Calculated properties

Task: estimate the DFT (r2SCAN) result for Er(ClO4)3 (No. 176).
Answer: G 20.4 GPa, E 51.4 GPa, Poisson's coefficient ν 0.26, volumetric mass density 3.78 g/cm^3, bulk modulus B 28.8 GPa and universal anisotropy index A^U 2.0

Q: What does DFT (r2SCAN) give for K3(TeO3)I (No. 143)?
A: The G is 3 GPa and the E is 8 GPa.

Task: estimate the DFT (r2SCAN) result for Sc3Zr6C8 (P1).
Answer: G 134 GPa and E 320 GPa

Q: What does r2SCAN+U give for NiGeO3 (Pbca)?
A: The G is 62 GPa and the E is 162 GPa.

In experiments on FeCr2O4 (Fd-3m), the bulk modulus is 203.7 GPa (298 K, adiabatic). In experiments on FeCr2O4 (Fd-3m), the density is 4.97 g/cm³ (293 K). In experiments on FeCr2O4 (chromite, spinel, Fd-3m), the shear modulus is 104.9 GPa (single crystal, 298 K).
Task: estimate the r2SCAN+U result for FeCr2O4 (Cmcm).
Answer: G 91.2 GPa, E 239 GPa, Poisson's coefficient ν 0.31, volumetric mass density 5.54 g/cm^3, bulk modulus B 209 GPa and universal anisotropy index A^U 0.77

Task: estimate the DFT (r2SCAN) result for FeIr4 (I4/m).
Answer: G 177 GPa, E 449 GPa, Poisson's coefficient ν 0.27, volumetric mass density 19.8 g/cm^3, bulk modulus B 320 GPa and universal anisotropy index A^U 0.44

Q: What does r2SCAN+rVV10 give for BaCuCmTe3 (No. 63)?
A: The G is 18.8 GPa, the E is 48.9 GPa, the Poisson's coefficient ν is 0.30, the volumetric mass density is 7.28 g/cm^3, the bulk modulus B is 40.0 GPa and the universal anisotropy index A^U is 2.5.

Task: estimate the DFT (r2SCAN) result for LaYO3 (No. 73).
Answer: G 52.2 GPa, E 139 GPa, Poisson's coefficient ν 0.33, volumetric mass density 5.51 g/cm^3, bulk modulus B 133 GPa and universal anisotropy index A^U 0.15

Q: What does DFT (r2SCAN) give for BaSr(SO3)2 (No. 15)?
A: The G is 22.2 GPa, the E is 57.8 GPa, the Poisson's coefficient ν is 0.30, the volumetric mass density is 4.02 g/cm^3, the bulk modulus B is 45.0 GPa and the universal anisotropy index A^U is 1.3.

Task: estimate the DFT (r2SCAN) result for Y2IrAu (No. 123).
Answer: G 34.0 GPa, E 92.5 GPa, Poisson's coefficient ν 0.36, volumetric mass density 10.9 g/cm^3, bulk modulus B 111 GPa and universal anisotropy index A^U 0.30

Q: What does DFT (r2SCAN) give for CoNi8Sn2S2 (I-4m2)?
A: The G is 53 GPa.

Task: estimate the r2SCAN+U result for Mg3Ni3MnO8 (R-3m).
Answer: G 104 GPa, E 259 GPa, Poisson's coefficient ν 0.24, volumetric mass density 4.92 g/cm^3, bulk modulus B 168 GPa and universal anisotropy index A^U 0.01

Task: estimate the DFT (r2SCAN) result for TiV3Co2AlB12 (No. 44).
Answer: G 216 GPa and E 515 GPa

Task: estimate the DFT (r2SCAN) result for Li2CuCoO4 (P2/m).
Answer: G 88 GPa and E 221 GPa

Q: What does DFT (r2SCAN) give for CaPd6Bi (No. 123)?
A: The G is 44 GPa and the E is 118 GPa.

Task: estimate the DFT (r2SCAN) result for ScMgZn3 (Cmcm).
Answer: G 44.5 GPa, E 111 GPa, Poisson's coefficient ν 0.25, volumetric mass density 5.08 g/cm^3, bulk modulus B 70.8 GPa and universal anisotropy index A^U 0.53

Task: estimate the DFT (r2SCAN) result for rock-salt LaN (No. 225).
Answer: G 72 GPa and E 183 GPa

Task: estimate the DFT (r2SCAN) result for Ti5NbC6 (No. 12).
Answer: G 204 GPa, E 489 GPa, Poisson's coefficient ν 0.20, volumetric mass density 5.42 g/cm^3, bulk modulus B 272 GPa and universal anisotropy index A^U 0.00

Q: What does r2SCAN+rVV10 give for Pd4BiSb12 (Im-3)?
A: The G is 27.4 GPa, the E is 74.1 GPa, the Poisson's coefficient ν is 0.35, the volumetric mass density is 8.13 g/cm^3, the bulk modulus B is 83.1 GPa and the universal anisotropy index A^U is 0.47.

Q: What does DFT (r2SCAN) give for Lu15Ga5Sn4 (Cmcm)?
A: The G is 54 GPa and the E is 128 GPa.

Task: estimate the DFT (r2SCAN) result for Ti5Ge3 (No. 193).
Answer: G 89 GPa and E 220 GPa

Q: What does DFT (r2SCAN) give for LuSn2 (Cmcm)?
A: The G is 40 GPa and the E is 101 GPa.

Task: estimate the DFT (r2SCAN) result for CoPbGe (No. 216).
Answer: G 17 GPa and E 48 GPa

Q: What does r2SCAN+rVV10 give for Ba5Sb2Te (Cmcm)?
A: The G is 15 GPa and the E is 39 GPa.

Task: estimate the DFT (r2SCAN) result for Co10OsB3 (No. 225).
Answer: G 109 GPa and E 287 GPa

Q: What does DFT (r2SCAN) give for Sc3GeN2 (No. 194)?
A: The G is 109 GPa, the E is 263 GPa, the Poisson's coefficient ν is 0.21, the volumetric mass density is 4.66 g/cm^3, the bulk modulus B is 150 GPa and the universal anisotropy index A^U is 0.00.

Task: estimate the DFT (r2SCAN) result for Rh4IrPt5 (No. 2).
Answer: G 122 GPa, E 321 GPa, Poisson's coefficient ν 0.31, volumetric mass density 18 g/cm^3, bulk modulus B 286 GPa and universal anisotropy index A^U 0.18

Q: What does DFT (r2SCAN) give for SrCoAuP (No. 129)?
A: The G is 36.7 GPa, the E is 95.5 GPa, the Poisson's coefficient ν is 0.30, the volumetric mass density is 7.86 g/cm^3, the bulk modulus B is 79.3 GPa and the universal anisotropy index A^U is 1.2.

Task: estimate the DFT (r2SCAN) result for CaIn2Si2O8 (No. 14).
Answer: G 33.5 GPa, E 88.3 GPa, Poisson's coefficient ν 0.32, volumetric mass density 4.01 g/cm^3, bulk modulus B 79.5 GPa and universal anisotropy index A^U 0.58

Q: What does r2SCAN+U give for Y2NiTiO6 (P21/c)?
A: The G is 89.8 GPa, the E is 233 GPa, the Poisson's coefficient ν is 0.30, the volumetric mass density is 5.62 g/cm^3, the bulk modulus B is 189 GPa and the universal anisotropy index A^U is 0.12.

Task: estimate the DFT (r2SCAN) result for tI32-BaGe3.
Answer: G 36 GPa and E 86 GPa

Q: What does r2SCAN+rVV10 give for Ca3Sb2O (Cmcm)?
A: The G is 29 GPa and the E is 72 GPa.